When Be4CoSi (space group P-6m2) is calculated with DFT-r2SCAN, the magnetic moment is 0.00 μB per formula unit.